* In5NAs4 (R3m): PET-MAD-S 1.6 (machine-learned potential) cell volume (hexagonal axes, 30 atoms) 768.1 Å³, volume per atom 25.60 Å³